Calculated properties

| Formula | Space group | System | Functional | Remark | Result |
|---|---|---|---|---|---|
| TlHgIBr2 | P21/m | - | r2SCAN+rVV10 | - | V$_{zz}$(Tl) -2.48 ×10²¹ V/m²; V$_{zz}$(I) 59.6 ×10²¹ V/m²; asymmetry parameter of the electric field gradient at I 0.24; unsigned quadrupole coupling constant (QCC) of I 992 MHz; maximum iodine nuclear quadrupole resonance (NQR) frequency 294 MHz |
| SrMnAl3 | Pm-3m | - | r2SCAN with spin–orbit coupling | - | Mn orbital moment for magnetization along the a axis 0.009 μ_B |
| Rh$_{4}$ZnIn$_{3}$ | No. 123 | - | r²SCAN | - | single-crystal elastic constant C11 258 GPa; single-crystal elastic constant C12 136 GPa; single-crystal elastic constant C13 137 GPa; single-crystal elastic constant C33 265 GPa; single-crystal elastic constant C44 90.3 GPa; single-crystal elastic constant C66 94.2 GPa |
| CoSbS | Pbca | Br on S's site | r2SCAN with HSE06 band edges | further charges may be stable | (0/+1) defect level above the top of the valence band 0.99 eV; donor ionization energy (0/+1) 0.01 eV |